| Formula | Space group | System | Theory | Longest Br bond length in the first coordination shell [angstrom] | Volumetric strain [%] |
|---|---|---|---|---|---|
| Sr4As2ClBr | P-1, #2 | at 6 GPa | hybrid DFT (HSE06) | 3.162 | -12.60 |